Calculated properties

r²SCAN gives ZrPdIn2 in P4/mmm, tetragonal an energy of formation of -0.52 eV/atom.

r²SCAN+U predicts that Tl2CdCoF6 in P2/m has an energy of formation of -2.24 eV/atom.